Simulation summary

compound	space group	functional	result
KSrHg2	P4/mmm	PBEsol with the coupling to phonons	linear specific heat coefficient 16.57 mJ/(mol K²)
L12 scandium trialuminide	-	r²SCAN	room-temperature resistivity 6.2 uOhm cm